Task: estimate the PBE result for ordered Ge0.5Si0.5O2 (space group C2).
Answer: volume of the conventional unit cell (24 atoms) 380.0 Å³

Q: What does r2SCAN give for FeCo2Ni3Pt3 (space group Imm2)?
A: The volume of the conventional unit cell is 225.9 Å³ and the number of formula units Z is 2.

Q: What does SevenNet-l3i5 (machine-learned potential) give for Sr2ZrTiO6 (space group C2/m)?
A: The volume of the conventional unit cell is 266.2 Å³ and the number of formula units Z is 2.

Q: What does PET-MAD-S 1.6 (machine-learned potential) give for CaPd2P4 (space group I4/mmm)?
A: The volume of the conventional unit cell (Z = 2) is 265.2 Å³ and the volume per atom is 18.94 Å³.

Q: What does SevenNet-l3i5 (machine-learned potential) give for Ge2SiC (space group P3m1) (remark: doubtful: it relaxed to a cell whose proportions differ from the given one's by over 8%)?
A: The volume of the conventional unit cell (Z = 1) is 65.43 Å³.

Task: estimate the r²SCAN+rVV10 result for MgZn3Te4 (space group I-42m).
Answer: volume of the conventional unit cell 470.4 Å³ and number of formula units Z 2

Q: What does r²SCAN+rVV10 give for Ra2NI (space group P-3m1)?
A: The volume of the conventional unit cell is 133.2 Å³ and the number of atoms in the cell is 4.

Q: What does r2SCAN give for HfTiNbAu (space group P4mm)?
A: The volume of the conventional unit cell is 73.03 Å³ and the number of atoms in the cell is 4.